First-principles data

crystal, symmetry, theory, remark, result
Zr-Ir-Rh compound Zr2IrRh3, R-3m, DFT-PBEsol, -, cell volume (hexagonal axes) 292.0 Å³; number of atoms in the cell 18; volume per atom 16.22 Å³
dhcp palladium, P63/mmc, SevenNet-l3i5 (machine-learned potential), -, cell volume (4 atoms) 61.99 Å³
sodium gallium chloride Na4GaCl5, C2/m, DFT-PBEsol, -, cell volume (Z = 2) 456.4 Å³
indium scandium aluminum nitride In2Sc3AlN6, Pm, WC, -, cell volume (12 atoms) 136.0 Å³; volume per atom 11.33 Å³
Ga2Al5BN8, P3m1, DFT-PBE, -, cell volume (16 atoms) 165.9 Å³; volume per atom 10.37 Å³
yttrium sesquitelluride, P42/mmc, optB86b-vdW, -, cell volume (10 atoms) 307.0 Å³; volume per atom 30.70 Å³
yttrium silver telluride YAgTe2, Pmm2, optB88-vdW, -, cell volume (4 atoms) 115.0 Å³
V4ZnC2As, P-6m2, DFT-r2SCAN, -, cell volume 94.69 Å³; number of atoms in the cell 8
Ac4O4Br3Cl, I4mm, MACE-MPA-0+D3(BJ) (machine-learned potential), -, cell volume 517.3 Å³; number of atoms in the cell 24
barium neptunium americium oxide Ba2NpAmO6, C2/m, r²SCAN+U, -, cell volume (Z = 2) 339.4 Å³
Zintl phase sodium thallide, -, DFT-r2SCAN, -, cell volume 420.0 Å³; number of atoms in the cell 16
Nb2CrFe3, P63/mmc, DFT-r2SCAN, doubtful, cell volume 164.7 Å³; number of formula units Z 2